Computed values

HISS gives the (11-20) surface plane of Al5PSb4 (R3m) (film 6.4 angstroms in thickness) a surface electron affinity χ of 4.81 eV.
rVV10 gives a sheet of LaFI2 (P6_3/mmc) (4-layer) a surface electron affinity χ of 3.94 eV.
HSE06 gives the (001) surface plane of RuIn3 (P4_2/mnm) (top layer RuIn, then In, from the bulk band edges) a surface electron affinity χ of 3.87 eV.
r²SCAN gives the (110) surface plane of LaSiAs3 (Pna2_1) (top layer La, then LaAs, from the bulk band edges) a surface electron affinity χ of 4.14 eV.